Computed values

SnNb₄B₂As in P6̄m2, hexagonal
functional: DFT-r2SCAN
highest-frequency As NQR line: 17.1 MHz

Fe₄CaAs₁₂ skutterudite
functional: DFT-r2SCAN
highest-frequency As NQR line: 58.3 MHz

V₄Cu₃AgO₁₂ in Im3̄, cubic
functional: DFT-r2SCAN
highest-frequency O NQR line: 0.518 MHz

CuLiRb₂Cl₆ in Fm3̄m, cubic
functional: DFT-r2SCAN
highest-frequency Cl NQR line: 18.6 MHz

Tl2CdMnF6 in Fm-3m
functional: r2SCAN+U
highest-frequency Mn NQR line: 0.056 MHz
F-site V_zz: 6.51 ×10²¹ V/m²
F-site field-gradient asymmetry parameter: 0.00